{"compound": "Tm₂AlSi₂", "space_group": "#71", "method": "DFT (r2SCAN)", "elastic constant C11 [GPa]": 187, "elastic constant C12 [GPa]": 64.9, "elastic constant C13 [GPa]": 57.3, "elastic constant C22 [GPa]": 138, "elastic constant C23 [GPa]": 65.1, "elastic constant C33 [GPa]": 196}
{"compound": "LiBrO₄·H₂O", "space_group": "#15", "method": "DFT (r2SCAN)", "elastic constant C46 [GPa]": 0.8}